Calculated properties

Ga7AlP8 in F-43m, no. 216 was studied in r2SCAN meta-GGA, where its entropy of lattice vibrations at 50 K equals 30 J/(mol K), its entropy of lattice vibrations at 100 K equals 109 J/(mol K), its entropy of lattice vibrations at 200 K equals 270 J/(mol K), its entropy of lattice vibrations at 298 K equals 398 J/(mol K), its entropy of lattice vibrations at 600 K equals 656 J/(mol K) and its entropy of lattice vibrations at 1000 K equals 854 J/(mol K).